Formula & Symmetry & System & Functional & Remark & Result \\
\hline
cubic BAs(110)/trirutile ZnSb$_{2}$O$_{6}$(101) interface & - & - & r²SCAN+rVV10 with HSE06 band edges & - & valence band offset (BAs relative to ZnSb$_{2}$O$_{6}$) 2.71 eV; conduction band offset (BAs relative to ZnSb$_{2}$O$_{6}$) 1.65 eV \\
Rb$_{2}$AgPbBr$_{5}$ & Cmc2$_{1}$ & - & r²SCAN+rVV10 & - & per-atom electron population of the occupied Rb(4p) states 6.0; occupied Rb 4p band centre relative to the VBM -9.73 eV; per-atom electron population of the occupied Ag(4d) states 9.9; occupied Ag 4d band centre relative to the VBM -2.03 eV; per-atom electron population of the occupied Pb(6s) states 2.0; occupied Pb 6s band centre relative to the VBM -6.88 eV \\
2H-MoS2 & P63/mmc & interstitial Ru & r²SCAN+rVV10 with HSE06 band edges & further charges may be stable & trap level E$_{t}$ − E$_{v}$ (2+/0) 0.40 eV; trap depth E$_{c}$ − E$_{t}$ (2+/0) 1.08 eV; trap level E$_{t}$ − E$_{v}$ (0/−) 0.81 eV; trap depth E$_{c}$ − E$_{t}$ (0/−) 0.67 eV; trap level E$_{t}$ − E$_{v}$ (−/2−) 1.21 eV; trap depth E$_{c}$ − E$_{t}$ (−/2−) 0.27 eV \\
Cd4HgS3Se2 & R3m & (010) surface, 4.2 Å film & HSE06 & - & calculated bandgap 2.72 eV \\